First-principles data

DFT-r2SCAN gives the neutral N vacancy (V_N) in Sc₃AlN₂ [P6₃/mmc] a ΔM_tot per vacancy of 0.00 Bohr magnetons.
DFT-r2SCAN predicts that the neutral N vacancy (V_N) in Ca₆GeAsN₂ [P4₂/mnm] has a ΔM_tot per vacancy of 0.00 Bohr magnetons.
DFT-r2SCAN predicts that the neutral C vacancy (V_C) in ThNbC₂ [R3̄m] has a ΔM_tot per vacancy of 0.00 Bohr magnetons.
DFT-r2SCAN predicts that the neutral O vacancy (V_O) in MgSc₄Al₆O₁₆ [C2/m] has a ΔM_tot per vacancy of 0.00 Bohr magnetons.
DFT-r2SCAN gives the neutral Mg vacancy (V_Mg) in Mg₂Ag₅Al [Pbam] a ΔM_tot per vacancy of 0.00 Bohr magnetons.
r2SCAN+rVV10 gives a neutral Te vacancy in BaYCuTe2Se [Cmcm] a ΔM_tot per vacancy of 0.00 Bohr magnetons.
DFT-HSE06 predicts that a neutral O vacancy in Li2MgZrO4 [I-4m2] has a ΔM_tot per vacancy of 0.00 Bohr magnetons.
r2SCAN+U gives the neutral vanadium vacancy (Vac_V) in LiMg₄AlV₄O₁₀ [P1̄] a ΔM_tot per vacancy of 1 Bohr magnetons.
DFT-HSE06 gives a neutral O vacancy in Ba2HfZrO6 [Fm-3m] a ΔM_tot per vacancy of 0.00 Bohr magnetons.
DFT-r2SCAN predicts that the neutral Cu vacancy (V_Cu) in Cu₂GaBS₄ [I4̄] has a ΔM_tot per vacancy of 0.00 Bohr magnetons.
DFT-r2SCAN gives a neutral Zn vacancy in UPtZn [Pnma] a ΔM_tot per vacancy of 0.07 Bohr magnetons.
DFT-r2SCAN predicts that the neutral O vacancy (V_O) in Ba₄Cu₂Sc₂O₉ [Fmmm] has a ΔM_tot per vacancy of 0.00 Bohr magnetons.
DFT-r2SCAN gives the neutral O vacancy (V_O) in CeIn₇(BO₃)₈ [R3̄] a ΔM_tot per vacancy of 0.00 Bohr magnetons.
DFT-r2SCAN predicts that the neutral O vacancy (V_O) in Pb₂ZrTiO₆ [P4mm] has a ΔM_tot per vacancy of 0.00 Bohr magnetons.